Computed values

Q: What does HLE16 give for BrCaHO (space group P6₃mc) (at the lattice parameters of SrHOBr)?
A: The average ε∞ is 2.504, the mean long-wavelength refractive index is 1.583 and the ne − no is -0.004.

Q: What does DFT-r2SCAN give for LaCu₂In₅ intermetallic (space group Immm)?
A: The Drude plasma energy ħΩ_p is 4.43 eV, the r.m.s. Fermi speed is 7.61 ×10⁵ m/s, the ρ0λ product is 20.0 ×10⁻¹⁶ Ω m², the ħω_p,min is 3.73 eV, the plasma frequency along the direction where it is highest is 5.01 eV and the ρ × λ (best axis) is 16.3 ×10⁻¹⁶ Ω m².

Task: estimate the DFT-r2SCAN result for GeNa₂S₄Sr (space group R3c).
Answer: effective mass of conduction electrons within the a–b plane 1.2 m₀ and electron effective mass along c 1.8 m₀

Q: What does HSE06 with spin–orbit coupling give for hole carriers in bismuth scandium oxide (Bi₃ScO₆) (space group P2₁/c)?
A: The thermopower S with 1e+18 carriers/cm³ at 300 K is 608 μV/K, the thermopower S with 1e+19 carriers/cm³ at 300 K is 414 μV/K, the thermopower S with 1e+20 carriers/cm³ at 300 K is 243 μV/K and the thermopower S with 1e+21 carriers/cm³ at 300 K is 104 μV/K.

Q: What does DFT-r2SCAN give for Ta₄W₃Ru intermetallic (space group Pmmm)?
A: The N_5d(EF) of Ta in states/(eV·Ta atom) is 0.25, the N_5d(EF) of W in states/(eV·W atom) is 0.43 and the N_4d(EF) of Ru in states/(eV·Ru atom) is 0.28.

Task: estimate the r2SCAN with spin–orbit coupling result for hydrodresserite (BaAl₂(CO₃)₂(OH)₄·3H₂O).
Answer: valence-band spin splitting Δv 0.00 meV, valence-band spin-splitting strength αv 0.00 eV Å, conduction-band spin splitting 0.00 meV and CB spin-splitting coefficient α 0.00 eV Å

Q: What does r2SCAN+U+rVV10 give for Br₄Cl₂K₂W (space group C2/m)?
A: The calculated energy band gap is 1.47 eV.

Task: estimate the DFT-HSE06 result for lithium osmium oxide (Li₅OsO₆) (space group C2/m).
Answer: calculated minimum direct band gap 1.46 eV

Task: estimate the r2SCAN+U result for Ni₃(SeO₃)₃·H₂O (space group P1̄).
Answer: electron band mass 23.00 m₀

Task: estimate the DFT-r2SCAN result for the (20-1) surface of K3HSe2O8 (space group C2/c) (ending in half a plane of H over O, from the bulk band edges).
Answer: valence band maximum below the vacuum level 7.48 eV

Q: What does DFT-r2SCAN give for Ra2ScO3Cl (space group P4/nmm)?
A: The valence-band separation Ev1 − Ev2 is 0.00 eV.

Q: What does r2SCAN+D4 give for tantalum gallium silicide (TaGaSi) (space group Cmcm)?
A: The ρ_calc is 10.21 g/cm3, the formation energy ΔEcp relative to the most competing phases is 34 meV/atom and the density of states at the Fermi level is 0.21 per eV per atom.

Task: estimate the DFT-r2SCAN result for barium cobalt uranium sulfide (BaCoUS₃) (space group Cmcm).
Answer: number of 5p electrons per barium atom in filled states 6.0, centroid of the occupied Ba 5p PDOS (EF = 0) -14.22 eV, number of 3d electrons per cobalt atom in filled states 7.8, centroid of the occupied Co 3d PDOS (EF = 0) -2.33 eV, number of 6d electrons per uranium atom in filled states 2.6 and number of 5f electrons per uranium atom in filled states 3.0

Q: What does the study of adsorption in HSE06 (starting from r2SCAN+rVV10's structures) give for a chalcopyrite AgGaSe₂(110) slab?
A: The HSE06-calculated oxygen adsorption energy ΔE_O is 2.16 eV, the HSE06-calculated sulfur adsorption energy ΔE_S is 0.84 eV and the ΔΔE_ads(O − S) from HSE06 hybrid DFT is 1.32 eV.

Task: estimate the DFT-r2SCAN result for the (110) surface plane of hafnium niobium oxide (Hf₃NbO) (space group Pm3̄m) (2 Hf termination above HfNbO).
Answer: vacuum work function 3.39 eV

Task: estimate the DFT-r2SCAN result for lanthanum zinc gallium germanide (La₃ZnGa₃Ge₂) (space group P6̄2m).
Answer: average Bader volume of La 23.1 Å³, average Bader volume of Zn 17.8 Å³, average Bader volume of Ga 22.0 Å³ and average Bader volume of Ge 26.9 Å³